DFT results

## bismuth copper selenide Bi₂Cu₂Se₅ (No. 166)
PET-MAD, harmonic, at constant volume, on a structure that the potential relaxed and DFT didn't results
constant-volume heat capacity C_V at 298 K (MLIP, harmonic approximation): 217.8 J/(mol K)

## Ir2OsTe6 (Pnma), element: Te
a learned potential, harmonic, at constant volume, on a structure that the potential relaxed and DFT didn't results
constant-volume heat capacity C_V at 298 K (MLIP, harmonic approximation): 214.2 J/(mol K)